crystal	space group	method	result
monoclinic Ca2 Cu2 Si1	C2/c, #15	DFT-r2SCAN	unit cell volume 390.2 Å³; number of formula units Z 4; volume per atom 19.51 Å³
stannite Ag2ZnGeS4	-	DFT (LDA)	unit cell volume (Z = 2) 324.9 Å³
orthorhombic Co1 Si2 V2	Immm, #71	PET-OMat-S (machine-learned potential)	cell volume V (Z = 2) 126.1 Å³
tetragonal Br1 I1 Li2	I-42d, #122	vdW-DF-cx	volume of the unit cell 473.7 Å³; number of formula units Z 4; volume per atom 29.61 Å³
Ga(NH3)2Cl3	C2/m	r2SCAN+D4	unit cell volume (24 atoms) 297.4 Å³
Cu2ZnSiTe3S	P1	r2SCAN+rVV10	cell volume V (8 atoms) 190.6 Å³
orthorhombic Fe3 Ga1 Rh2	Immm, #71	DFT-r2SCAN	unit cell volume (24 atoms) 309.4 Å³
B2 NiAl	Pm-3m, #221	DFT-PBEsol	volume of the unit cell (2 atoms) 23.46 Å³
orthorhombic Bi1 Br2 Cu1 S1	Cmcm, #63	r2SCAN+rVV10	conventional cell volume (Z = 4) 468.6 Å³
monoclinic Ga3 Hf2 Ni1	Cm, #8	DFT-r2SCAN	volume of the unit cell 193.4 Å³; number of formula units Z 2
sederholmite (NiSe)	-	DFT-r2SCAN	conventional cell volume (Z = 2) 60.78 Å³
Ba2GeSe2TeS	Pm	DFT-PBEsol	conventional cell volume (14 atoms) 433.1 Å³
TiCu	P-6m2	MACE-MPA-0 (machine-learned potential)	volume of the unit cell 29.08 Å³; number of atoms in the cell 2
rhombohedral Si3 Sn2	R-3m, #166	PET-OMAD-S (machine-learned potential)	conventional cell volume (hexagonal axes, 30 atoms) 762.6 Å³
CoPd	C2/m	MEAM (force field)	unit cell volume (Z = 4) 103.5 Å³
cubic Co4 Nb1 Ti1	F-43m, #216	DFT-PBEsol	unit cell volume (Z = 4) 286.9 Å³; volume per atom 11.95 Å³